First-principles data

Experiment gives HfS2 (P-3m1) a band gap of 1.9 eV. DD-RSH-CAM gives CdI2-type HfS2 a calculated band-gap energy of 1.85 eV.

r2SCAN predicts that Rh1 Sn2 Y6 (space group No. 189) has a DOS(EF) (with SOC) of 0.74 per eV per atom.